DFT results

optB86b-vdW gives D022 NbPd3 (I4/mmm) (-1.5% biaxial strain in the (110) plane, other dimensions held) a density of states within about 0.2 eV of the Fermi level of 0.477 states/eV per atom, a mean Fermi velocity of 4.566 10⁵ m/s, an energy relative to the unstrained cell of 11.46 meV/atom and a mean in-plane stress, positive in tension of -8.227 GPa.

HSE06 gives a (100)-oriented Y₂Pd₂Ga surface (P4/mbm, #127) (11.2 Å film) a density of states within about 0.2 eV of the Fermi level of 0.456 states/eV per atom.